Ca₂V(HPO₄)₂(PO₄)·H₂O (C2/c, #15) by r2SCAN+U and HSE06 → static ε_r 8.6
SrAgRhH₆ (F4̄3m, #216) by DFT (PBEsol) → static ε_r 12.8